Calculated properties

1. manganese palladium arsenide (MnPdAs₆) (space group C2/m): r2SCAN nearest neighbours (Mn–As) 2.45 Å, nearest neighbours (As–As) 2.49 Å, nearest neighbours (Pd–As) 2.50 Å